First-principles data

We ran HSE06 on Mg on Zn's site next to Mg on Zn's site in wurtzite ZnO [P63mc] (remark: shallow levels aren't counted) and found that its only stable charge is 0 e.
When a tantalum dopant on a molybdenum site in 2H-molybdenum(IV) sulfide is calculated with HSE06 (remark: shallow levels aren't counted), the only stable charge is -1 e.